- LiZn₂ScO₄ (I4̄, tetragonal): rigid-ion Morse (force field) unit cell volume 196.0 Å³, number of atoms in the cell 16
- Zr₂AgAl (P4/mmm, tetragonal): r2SCAN meta-GGA conventional cell volume 77.44 Å³, number of formula units Z 1
- Pd₂BiAs (P6̄m2, hexagonal): vdW-DF-cx volume of the conventional unit cell (4 atoms) 79.33 Å³
- SnPtS₄ (P2/m, monoclinic): r2SCAN+rVV10 volume of the unit cell 125.5 Å³, number of atoms in the cell 6
- Tl2In2SbTe3 (Imm2): GGA-PBEsol conventional cell volume 474.9 Å³, number of atoms in the cell 16
- In₂CS (R3m, rhombohedral): DFT-LDA cell volume V (hexagonal axes) 241.5 Å³, number of formula units Z 3
- Ga4B2Sb5P (P1): PET-MAD-S 1.6 (machine-learned potential) unit cell volume (Z = 1) 277.8 Å³
- Cr₂B (I4/mcm, tetragonal): r2SCAN meta-GGA unit cell volume 110.8 Å³, number of formula units Z 4, volume per atom 9.231 Å³
- V2W (C2/m): SevenNet-l3i5 (machine-learned potential) conventional cell volume 85.61 Å³, number of formula units Z 2, volume per atom 14.27 Å³
- NaScHfTiO₆ (F4̄3m, cubic): r2SCAN meta-GGA conventional cell volume (40 atoms) 483.2 Å³, volume per atom 12.08 Å³
- Rb₁₆K₇NaRh₈Cl₄₈ (P3̄m1, trigonal): HSEsol volume of the unit cell 2538 Å³, number of formula units Z 1, volume per atom 31.73 Å³
- NbVRh₂ (P4/mmm, tetragonal): r2SCAN meta-GGA unit cell volume (Z = 1) 58.92 Å³
- NaSn₂As₂ (R3̄m, rhombohedral): PET-MAD-S 1.6 (machine-learned potential) cell volume V (hexagonal axes, Z = 3) 384.3 Å³, volume per atom 25.62 Å³
- BaCoF4 (I41/a): r2SCAN+U volume of the conventional unit cell 400.6 Å³, number of formula units Z 4, volume per atom 16.69 Å³
- Ga₃AlP₂Sb₂ (R3m, rhombohedral): PET-OMat-S (machine-learned potential) unit cell volume (hexagonal axes) 609.1 Å³, number of formula units Z 3, volume per atom 25.38 Å³
- TiGeO₄ (Cmmm, orthorhombic): SevenNet-l3i5 (machine-learned potential) conventional cell volume 122.7 Å³, number of formula units Z 2, volume per atom 10.22 Å³
- BaMg2Au4 (I4/mmm): r2SCAN meta-GGA cell volume 302.7 Å³, number of atoms in the cell 14, volume per atom 21.62 Å³
- RuPt (C2/m): GGA-PBEsol volume of the conventional unit cell 113.4 Å³, number of atoms in the cell 8
- WO₃ (P4̄2₁m, tetragonal): GGA-PBEsol unit cell volume (Z = 4) 223.3 Å³
- Pt₃In₂Te₂ (R3̄m, rhombohedral): GGA-PBEsol volume of the unit cell (hexagonal axes) 437.6 Å³, number of atoms in the cell 21, volume per atom 20.84 Å³
- Mg₂Cd₃Se₄Te (Imm2, orthorhombic): GGA-PBEsol unit cell volume 572.5 Å³, number of formula units Z 2, volume per atom 28.62 Å³
- Cr₂GeC MAX phase: AM05 unit-cell volume (8 atoms) 86.08 Å³, volume per atom 10.76 Å³
- YAg₅Se₄ (Immm, orthorhombic): r2SCAN meta-GGA volume of the unit cell 474.0 Å³, number of formula units Z 2, volume per atom 23.70 Å³
- Cs2TiF6 (P-3m1): r2SCAN+rVV10 unit-cell volume (Z = 1) 159.8 Å³